Computed values

DFT (r2SCAN) gives Cu2B2S2TeSe in C2 a hole mass (harmonic mean over directions) of 0.442 m_e, a shear modulus (Hill average) of 52.46 GPa, a Young's modulus (Hill average) of 133.5 GPa, an energy of mixing from CuBSSe and CuBSTe in the I212121 structure of 9.692 meV/atom, a Poisson's ratio (Hill average) of 0.272 and a longitudinal speed of sound in a polycrystal of 5.635 km/s.
DFT (r2SCAN) gives MnCo₄MgAl₂ in No. 47 (remark: doubtful) a density of 6.355 g/cm³, a mean distance to the nearest neighbour of 2.462 Å, a lattice constant a of 2.958 Å, a lattice constant b of 4.027 Å, a lattice constant c of 8.092 Å and a mean distance from the Mg site to its 14 nearest neighbours of 2.699 Å.
r2SCAN+rVV10 predicts that UH₁₂C₈O₆ in No. 2 has a theoretical least direct gap with spin-orbit coupling of 2.41 eV.
r2SCAN+rVV10 gives YAuS₂ in No. 194 (remark: has imaginary modes; without LO-TO splitting) a top optical phonon of 409 cm⁻¹.
DFT (r2SCAN) predicts that Zr₃Rh₂In₃ in No. 189 has an elastic constant (C11) of 210 GPa, an elastic constant (C12) of 95.4 GPa, an elastic constant (C13) of 90.8 GPa, an elastic constant (C33) of 177 GPa and an elastic constant (C44) of 68.3 GPa.
r2SCAN+rVV10 predicts that NbBr₂Cl₂ in No. 71 has a quadrupole coupling size (Cl) of 8.46 MHz and a highest NQR line (Cl) of 4.27 MHz.
DFT (r2SCAN) gives K₂CdP₂O₇ in No. 15 (calculated at 300 K) a median speed (heat carriers) of 2.3 km/s.
PET-OMat-S (machine-learned potential) predicts that FeGeN₂ in No. 194 (remark: without LO-TO splitting) has a top optical phonon of 691 cm⁻¹.
DFT (r2SCAN) gives YPdZnGa₂ in No. 119 a quadrupole coupling size (Ga) of 9.43 MHz and a highest NQR line (Ga) of 5.20 MHz.
CHGNet 0.3.0 (machine-learned potential) gives SrMoF₆ in No. 148 an elastic constant C44 of 18.66 GPa, a Poisson's ratio (Hill average) of 0.275, a longitudinal speed of sound in a polycrystal of 3.062 km/s, a transverse speed of sound in a polycrystal of 1.706 km/s and an elastic Debye temperature of 205.6 K.
r2SCAN with HSE06 band edges predicts that germanium-site gallium in AgAlGe₂O₆ in No. 15 (remark: further charges may be stable) has a unpaired electrons (charge 0) of 1 and a unpaired electrons (charge -1) of 0.00.
r2SCAN with HSE06 band edges predicts that interstitial O in Mg3ZnO4 in Cm has a unpaired electrons (charge +1) of 1, a unpaired electrons (charge 0) of 0.00, a unpaired electrons (charge -1) of 1 and a unpaired electrons (charge -2) of 0.00.